Simulation summary

SOGGA gives tetragonal Co4TiGe3 [I4/mmm] a volume of the unit cell (Z = 2) of 188.5 Å³. r²SCAN gives orthorhombic Bi2Ca2Ba2S [Fmmm] a volume of the conventional unit cell of 1025 Å³ and a number of atoms in the cell of 28. GGA-PBE gives tetragonal Ti2PbSrO6 [I4mm] a cell volume (Z = 2) of 257.1 Å³. PET-OMat-S (machine-learned potential) predicts that Ti2WMoC4 [C2/m] has a unit cell volume of 164.6 Å³, a number of formula units Z of 2 and a volume per atom of 10.29 Å³. r²SCAN gives tetragonal Ru5Hf4Dy [P4/mmm] a cell volume V of 173.4 Å³ and a number of formula units Z of 1. r²SCAN predicts that orthorhombic Ti5Si2Bi2 [Cmce] has a unit cell volume of 657.7 Å³, a number of atoms in the cell of 36 and a volume per atom of 18.27 Å³. r2SCAN+rVV10 gives tetragonal YSbTe [P4/nmm] a volume of the conventional unit cell (Z = 2) of 167.5 Å³. HSE06 gives orthorhombic CdPb2SeTe2 [Imm2] a volume of the unit cell (Z = 2) of 367.2 Å³. r²SCAN gives trigonal Fe4TaHf [P-3m1] a volume of the unit cell of 168.1 Å³ and a number of atoms in the cell of 12. r²SCAN predicts that Mo2Ir3Co3 [Amm2] has a volume of the conventional unit cell (Z = 2) of 212.8 Å³ and a volume per atom of 13.30 Å³. r²SCAN predicts that MnAu [P4/mmm] has a cell volume V of 32.90 Å³, a number of atoms in the cell of 2 and a volume per atom of 16.45 Å³. r2SCAN+D3(BJ)-ATM predicts that cubic ThO2 [Fm-3m] has a unit cell volume (12 atoms) of 174.9 Å³ and a volume per atom of 14.58 Å³.